Q: What does r2SCAN+rVV10 give for Pt2Bi3Te (platinum bismuth telluride) (P2_1, No. 4)?
A: The unit cell volume (Z = 2) is 301.9 Å³.

Task: estimate the r2SCAN+D4 result for NH4IO3 (R3m, No. 160).
Answer: volume of the unit cell (hexagonal axes, Z = 3) 281.1 Å³ and volume per atom 10.41 Å³

Q: What does DFT (r2SCAN) give for intermetallic Fe3Ni2 (P4/mmm, No. 123)?
A: The conventional cell volume (10 atoms) is 112.9 Å³.

Task: estimate the HISS result for In6As2PSb3 (C2/m, No. 12).
Answer: cell volume (Z = 2) 591.7 Å³

Task: estimate the optB88-vdW result for alpha-iron tetraphosphide.
Answer: volume of the conventional unit cell (Z = 6) 442.2 Å³

Q: What does DFT (r2SCAN) give for Hg6Ti2VS6 (mercury titanium vanadium sulfide) (R-3, No. 148)?
A: The unit cell volume (hexagonal axes) is 1022 Å³, the number of atoms in the cell is 45 and the volume per atom is 22.72 Å³.

Q: What does DFT (r2SCAN) give for Ba2CuZrN3 (barium copper zirconium nitride) (Cmce, No. 64)?
A: The volume of the conventional unit cell (Z = 16) is 2169 Å³ and the volume per atom is 19.37 Å³.

Task: estimate the MACE-MPA-0 (machine-learned potential) result for MnCo2B4 (Immm).
Answer: unit cell volume (14 atoms) 104.3 Å³ and volume per atom 7.447 Å³

Task: estimate the DFT-PBEsol result for TaMoRu2Ni2Si6 (Cm, No. 8).
Answer: unit cell volume (24 atoms) 353.6 Å³

Task: estimate the DFT-PBEsol result for thallium bismuth sulfide (R-3m, No. 166).
Answer: unit cell volume (hexagonal axes) 313.7 Å³ and number of atoms in the cell 12

Task: estimate the SCAN+rVV10 result for Al8AsN7 (F-43m, No. 216).
Answer: unit cell volume 745.6 Å³ and number of formula units Z 4

Q: What does PET-OMat-S (machine-learned potential) give for Cd2Hg2ZnS5 (cadmium mercury zinc sulfide) (I-4m2, No. 119)?
A: The unit cell volume is 503.3 Å³, the number of formula units Z is 2 and the volume per atom is 25.17 Å³.